Computed values

With r2SCAN+rVV10, we obtain for amorphous AlScSiOx (Al:Sc:Si = 55:35:10) (remark: a learned potential made the glass) a density of 3.23 g/cm³. Calculations on In2NpSbO8 [Cmmm] with r2SCAN yield an electron density of states mass of 2.3 m_e, an effective density of conduction states at 300 K of 9e+19 per cm³, a distance to the next conduction band of its spin of 0.17 eV, a hole mass of 27 m_e, a hole density of states mass of 19 m_e and an effective density of valence states at 300 K of 2.1e+21 per cm³. Calculations on CrPd6Cu2 [C2/m] with r2SCAN yield a quadrupole coupling size (Cu) of 4.99 MHz and a highest NQR line (Cu) of 2.53 MHz. With r2SCAN, we obtain for La3Pd2Al7 [R-3m] an electrons per atom (filled shells, La 5d) of 2.3, a band centre from the Fermi level (filled shells, La 5d) of -2.01 eV, an electrons per atom (filled shells, La 4f) of 0.2, a band centre from the Fermi level (filled shells, La 4f) of -1.44 eV, an electrons per atom (filled shells, Pd 4d) of 9.3 and a band centre from the Fermi level (filled shells, Pd 4d) of -3.58 eV. With r2SCAN with HSE06 band edges, we obtain for O on As's site in alpha-BaZn2As2 [Pnma] (site 4c at 0.35 0.25 0.04, in the growth that favours it most) a formation energy with Fermi level at valence band top (charge +1) of 1.14 eV and a formation energy with Fermi level at valence band top (charge -1) of 2.21 eV. With r2SCAN, we obtain for ScCu2In [P63/mmc] a field gradient Vzz (Sc) of 3.26 ×10²¹ V/m², a field gradient's asymmetry (Sc) of 0.00, a quadrupole coupling size (Sc) of 17.3 MHz, a highest NQR line (Sc) of 3.71 MHz, a field gradient Vzz (Cu) of -2.84 ×10²¹ V/m² and a field gradient's asymmetry (Cu) of 0.00. With r2SCAN shifted to the HSE06 gap, we obtain for CsGe [I4_1/acd] a refractive index at long wavelengths of 2.78, an electronic permittivity of 7.72, a refractive index at 589 nm of 3.63, a birefringence at long wavelengths of 0.035, a birefringence at 589 nm of 0.269 and an onset of direct absorption at 1 per μm of 1.62 eV. Calculations on mobile holes (h⁺) in tetragonal double perovskite Ba2HoTaO6 with HSE06 yield a highest power factor over relaxation time (300 K) of 36 ×10¹⁰ W/(m K² s), a highest power factor over relaxation time (600 K) of 62 ×10¹⁰ W/(m K² s) and a highest power factor over relaxation time (900 K) of 75 ×10¹⁰ W/(m K² s). Calculations on H at an interstitial site (H_{i}) in ordered Mg0.5Hg0.5SnAs2 [I-4] with HSE06 yield a transition level above valence band (+1/0) of 0.46 eV and a transition level below conduction band (+1/0) of 0.00 eV. Calculations on rutile NbO2 with r2SCAN yield a field gradient Vzz (Nb) of -3.40 ×10²¹ V/m², a field gradient's asymmetry (Nb) of 0.60, a quadrupole coupling size (Nb) of 26.3 MHz, a highest NQR line (Nb) of 4.25 MHz, a field gradient Vzz (O) of -1.32 ×10²¹ V/m² and a field gradient's asymmetry (O) of 0.76. With r2SCAN+rVV10, we obtain for Y2ScSe4 [Imma] a nearest neighbours (Sc–Se) of 2.70 Å and a nearest neighbours (Y–Se) of 2.82 Å. With r2SCAN+rVV10, we obtain for TlInBr4 [P2/c] a volume of 35.1 Å³/atom.